DFT results

Formula; Space group; Method; Incompressibility [GPa]
Ag1 Ba4 Pt3; Pmm2; r2SCAN; 40